Calculations on tetragonal SbSeSn₂ (No. 123) with r²SCAN+rVV10 yield an energy above hull of 46 meV/atom, a cohesive energy of 3.31 eV/atom, a states at Fermi level of 0.40 per eV per atom, an unenhanced Sommerfeld coefficient of 3.76 mJ/(mol K²), a density of 6.61 g/cm³ and a formation energy with spin-orbit coupling of -0.194 eV/atom. Calculations on orthorhombic Ag₄InZn₃ (No. 71) with r2SCAN meta-GGA yield an energy above hull of 65 meV/atom, a cohesive energy of 2.28 eV/atom, a states at Fermi level of 0.21 per eV per atom, an unenhanced Sommerfeld coefficient of 4.00 mJ/(mol K²) and a density of 9.16 g/cm³. With r2SCAN meta-GGA, we obtain for tetragonal Ga₈Mg₂Zn (No. 123) an energy above hull of 91 meV/atom, a cohesive energy of 2.51 eV/atom, a states at Fermi level of 0.32 per eV per atom, an unenhanced Sommerfeld coefficient of 8.4 mJ/(mol K²) and a density of 5.66 g/cm³. With PBEsol+DMFT, we obtain for tetragonal CCr₂PtW (No. 123) (-0.5% biaxial strain in the (001) plane) an electronic heat capacity coefficient γ of 19.390 mJ/(mol K²). With r²SCAN+rVV10, we obtain for monoclinic AuGe₅Te₄ (No. 8) an energy above hull of 116 meV/atom, a cohesive energy of 3.35 eV/atom, a states at Fermi level of 0.23 per eV per atom, an unenhanced Sommerfeld coefficient of 5.3 mJ/(mol K²), a density of 7.12 g/cm³ and a formation energy with spin-orbit coupling of 0.065 eV/atom. With r2SCAN meta-GGA, we obtain for orthorhombic Ag₅Bi (No. 65) an energy above hull of 73 meV/atom, a cohesive energy of 2.70 eV/atom, a states at Fermi level of 0.26 per eV per atom, an unenhanced Sommerfeld coefficient of 3.66 mJ/(mol K²), a density of 10.68 g/cm³ and a formation energy with spin-orbit coupling of 0.091 eV/atom. Calculations on the (110) surface of PdAuSn (I4mm) (10.0 Å film) with PBEsol+DMFT yield an electronic heat capacity coefficient γ of 1.845 mJ/(mol K²). Calculations on monoclinic Co₃MnNi (No. 8) with PBEsol+DMFT yield an electronic heat capacity coefficient γ of 67.85 mJ/(mol K²). Calculations on the (101̄0) face of hexagonal CoGeW (No. 189) (5.2 Å film) with PBEsol+DMFT yield an electronic heat capacity coefficient γ of 20.979 mJ/(mol K²). With r2SCAN meta-GGA, we obtain for orthorhombic AlCuS₄Zr (No. 74) an isochoric heat capacity (50 K) of 35.0 J/(mol K), an isochoric heat capacity (100 K) of 86.1 J/(mol K), an isochoric heat capacity (200 K) of 138.6 J/(mol K), an isochoric heat capacity (298 K) of 156.8 J/(mol K), an isochoric heat capacity (600 K) of 170.1 J/(mol K) and an isochoric heat capacity (1000 K) of 172.9 J/(mol K). Calculations on cubic AgPd₂Sn (No. 225) with r2SCAN meta-GGA yield an energy above hull of 18 meV/atom, a cohesive energy of 3.96 eV/atom, a states at Fermi level of 0.36 per eV per atom, an unenhanced Sommerfeld coefficient of 3.40 mJ/(mol K²), a density of 10.92 g/cm³ and a formation energy with spin-orbit coupling of -0.373 eV/atom. Calculations on orthorhombic B₄Co₅Mg₂ (No. 55) with r²SCAN, quasi-harmonic to first order, at constant pressure, with the electrons' part, if any yield a heat capacity at constant pressure at 300 K by r2SCAN of 221 J/(mol K).